r2SCAN predicts that Mg3S2O10H2 [#96] has a unit cell volume of 718.1 Å³ and a number of atoms in the cell of 68.

r2SCAN+rVV10 gives ThH2P2O6 [#164] a conventional cell volume of 154.1 Å³, a number of atoms in the cell of 11 and a volume per atom of 14.01 Å³.

PBE gives Be3NiMn2 [#194] a unit cell volume (12 atoms) of 115.7 Å³ and a volume per atom of 9.640 Å³.

r2SCAN gives VNa3O3Se [#161] a volume of the conventional unit cell (hexagonal axes, Z = 6) of 795.8 Å³ and a volume per atom of 16.58 Å³.

r2SCAN predicts that Al2Au2Cu5 [#12] has a unit-cell volume (Z = 2) of 248.2 Å³.

PET-OMAD-S (machine-learned potential) predicts that PdIn7Au4 [#215] has a unit cell volume (Z = 1) of 268.6 Å³.

r2SCAN gives Ca2Si3S [#166] a cell volume (hexagonal axes) of 789.8 Å³, a number of formula units Z of 6 and a volume per atom of 21.94 Å³.

revPBE predicts that cuprite (Cu2O) has a cell volume V of 81.36 Å³ and a number of formula units Z of 2.

r2SCAN predicts that Lu2Ni12P7 [P-6] has a unit-cell volume of 251.6 Å³ and a number of formula units Z of 1.

r2SCAN+U predicts that SnCrSbO6 [#102] has a unit cell volume of 202.1 Å³ and a number of atoms in the cell of 18.

PBEsol gives TaHfN2 [#187] a cell volume V of 43.51 Å³ and a number of formula units Z of 1.

PBEsol predicts that Ag3CuI4 [#215] has a unit-cell volume of 252.3 Å³ and a number of atoms in the cell of 8.

r2SCAN gives Ni5Si2 [#66] a unit-cell volume (Z = 4) of 303.2 Å³.

SevenNet-0 (machine-learned potential) gives AlInN2 [#122] a unit-cell volume of 209.4 Å³ and a number of formula units Z of 4.

r2SCAN+rVV10 gives Rb4AsBr3 [#4] a unit-cell volume (32 atoms) of 1231 Å³.

PBE predicts that ZrCl3 [#193] has a unit-cell volume (8 atoms) of 277.3 Å³.

MACE-MPA-0+D3(BJ) (machine-learned potential) predicts that ZnCdMgTe3 [#186] has a unit cell volume of 388.6 Å³ and a number of atoms in the cell of 12.

r2SCAN+rVV10 predicts that glaserite-type V2ScK3O8 has a cell volume (14 atoms) of 208.9 Å³.

HSE06 gives InTl4Br5 [#87] a unit cell volume of 768.2 Å³, a number of formula units Z of 2 and a volume per atom of 38.41 Å³.

r2SCAN+U predicts that RbFe2F7 [P4/mmm] has a unit cell volume (20 atoms) of 328.2 Å³.

PBEsol gives TiNbGe2Si2 [F222] a unit cell volume (24 atoms) of 357.6 Å³.

rev-vdW-DF2 gives L12 PdAu3 [Pm-3m] a unit cell volume (4 atoms) of 67.35 Å³.

r2SCAN predicts that GaSr2Si [#38] has a conventional cell volume of 235.4 Å³ and a number of atoms in the cell of 8.

r2SCAN predicts that PdTe5 [#164] has a unit-cell volume (6 atoms) of 172.0 Å³.

HSE06 predicts that CuNbO3 [R-3] has a unit cell volume (hexagonal axes) of 353.6 Å³ and a number of formula units Z of 6.

rSCAN gives Pb4HgS3Se2 [I4/mmm] a unit cell volume (20 atoms) of 538.6 Å³ and a volume per atom of 26.93 Å³.

r2SCAN+rVV10 predicts that Nb2CsCl5 [#107] has a unit cell volume (Z = 2) of 482.9 Å³.

optB88-vdW gives gamma AlTi a unit cell volume (Z = 1) of 32.23 Å³ and a volume per atom of 16.12 Å³.

MACE-MPA-0 (machine-learned potential) gives Sc5C [#166] a conventional cell volume (hexagonal axes, 18 atoms) of 382.0 Å³.

r2SCAN+rVV10 gives GdBi7MnGe7Te20 [Cm] a unit cell volume (72 atoms) of 2243 Å³.

SCAN predicts that 2H-WSe2 [P63/mmc] has a conventional cell volume of 127.7 Å³ and a number of atoms in the cell of 6.

r2SCAN predicts that NiMgAs [#62] has a unit cell volume of 179.4 Å³ and a number of formula units Z of 4.